First-principles data

When CaSiTeO6 (space group P312) is calculated with r²SCAN, the cell volume (Z = 1) is 106.5 Å³.
We ran r²SCAN on NaAg2BiBr3Cl3 (space group P1) and found that its cell volume is 282.5 Å³ and its number of atoms in the cell is 10.
We ran PET-OMat-S (machine-learned potential) on the strontium copper germanide SrCuGe (space group I4₁md, #109) and found that its cell volume (12 atoms) is 281.6 Å³.
We ran r2SCAN+rVV10 on Sc₂NCl₂ (space group R3̄m, #166) and found that its cell volume (hexagonal axes, 15 atoms) is 255.6 Å³.
When intermetallic SrCa₃Ag (space group P2₁/m, #11) is calculated with r²SCAN, the cell volume is 394.9 Å³ and the number of atoms in the cell is 10.
We ran GGA-PBE on intermetallic AuCu₂Bi₃ (space group P3̄m1, #164) and found that its cell volume (Z = 2) is 287.6 Å³.
We ran PET-MAD-S 1.6 (machine-learned potential) on the zirconium titanium nitride ZrTi₇N₄ (space group Amm2, #38) and found that its cell volume is 306.5 Å³ and its number of formula units Z is 2.
When intermetallic MgAuIn (space group F4̄3m, #216) is calculated with SevenNet-l3i5 (machine-learned potential), the cell volume (Z = 4) is 279.1 Å³.
We ran r²SCAN on RbIrPbH6 (space group F-43m) and found that its cell volume (36 atoms) is 488.5 Å³ and its volume per atom is 13.57 Å³.
We ran EAM (force field) on intermetallic Co₂PdPtFe₈ (space group C2/m, #12) and found that its cell volume is 282.1 Å³ and its number of formula units Z is 2.
When the cadmium manganese selenide CdMnSe₂ (space group Pmm2, #25) is calculated with HSE (remark: not the ground state), the cell volume is 331.2 Å³ and the number of formula units Z is 3.
We ran Stillinger-Weber (force field) on Zn₂HgS₂Te (space group P3m1, #156) and found that its cell volume is 143.7 Å³, its number of formula units Z is 1 and its volume per atom is 23.95 Å³.
We ran r2SCAN+D3(BJ) on Ga₂Si₄O₁₁ (space group P1̄, #2) and found that its cell volume is 227.6 Å³, its number of atoms in the cell is 17 and its volume per atom is 13.39 Å³.
When Hf2PdPt (space group Pmn21) is calculated with r²SCAN, the cell volume (Z = 2) is 148.4 Å³ and the volume per atom is 18.55 Å³.
When the indium scandium yttrium nitride InScY₄N₆ (space group P6̄m2, #187) is calculated with GGA-PBEsol, the cell volume is 190.3 Å³, the number of formula units Z is 1 and the volume per atom is 15.86 Å³.
We ran rev-vdW-DF2 on SnGe₈C₇ (space group P3m1, #156) and found that its cell volume is 234.5 Å³ and its number of atoms in the cell is 16.
We ran r²SCAN on intermetallic La₃Pd₃Zn (space group Cmcm, #63) and found that its cell volume is 666.7 Å³ and its number of formula units Z is 4.
We ran CHGNet 0.3.0+D3(BJ) (machine-learned potential) on HoSI (space group Pmmn, #59) and found that its cell volume (6 atoms) is 197.8 Å³ and its volume per atom is 32.96 Å³.
When zinc-blende ZnSe (space group F-43m) is calculated with PET-MAD-S 1.6 (machine-learned potential), the cell volume is 181.8 Å³ and the number of atoms in the cell is 8.
When intermetallic AgCuIn₄ (space group I422, #97) is calculated with GGA-PBEsol, the cell volume (12 atoms) is 244.1 Å³ and the volume per atom is 20.34 Å³.
We ran GGA-PBEsol on the titanium niobium tantalum carbide Ti₂NbTa₂C₅ (space group R3m, #160) and found that its cell volume (hexagonal axes, 30 atoms) is 317.2 Å³.
When NiCo2Pt (space group P4/mmm) is calculated with optB88-vdW, the cell volume (4 atoms) is 48.76 Å³.
We ran GGA-PBEsol on AuAgF6 (space group R-3) and found that its cell volume (hexagonal axes) is 404.1 Å³ and its number of formula units Z is 3.
We ran GGA-PBE on pyrite-type ruthenium disulfide and found that its cell volume is 179.9 Å³ and its number of formula units Z is 4.
We ran PET-OMAD-S (machine-learned potential) on intermetallic Mg₄Ru₂IrAu (space group C2/m, #12) and found that its cell volume is 241.0 Å³, its number of formula units Z is 2 and its volume per atom is 15.06 Å³.
We ran r2SCAN+rVV10 on Mg₂PbSiAs₄ (space group I4̄, #82) and found that its cell volume is 414.1 Å³ and its number of atoms in the cell is 16.
When Tl₂TeBr₆ (space group P4/mnc, #128) is calculated with BLYP (remark: it relaxed far from the starting structure), the cell volume (18 atoms) is 745.6 Å³.
We ran N12 on Heusler TiNi₂Ga and found that its cell volume is 197.0 Å³, its number of atoms in the cell is 16 and its volume per atom is 12.31 Å³.
When the titanium vanadium platinum nitride Ti₂VPtN (space group Cmmm, #65) is calculated with MACE-MPA-0 (machine-learned potential), the cell volume is 131.4 Å³ and the number of atoms in the cell is 10.
We ran r2SCAN+rVV10 on intermetallic Ni₃Au₂In₂ (space group R3̄m, #166) and found that its cell volume (hexagonal axes, Z = 3) is 325.2 Å³.
We ran r2SCAN+U on the chromium vanadium tungsten oxide CrVWO₆ (space group P4₂nm, #102) and found that its cell volume is 189.4 Å³ and its number of formula units Z is 2.
We ran MS2 on half-Heusler niobium iron antimonide and found that its cell volume (12 atoms) is 205.1 Å³.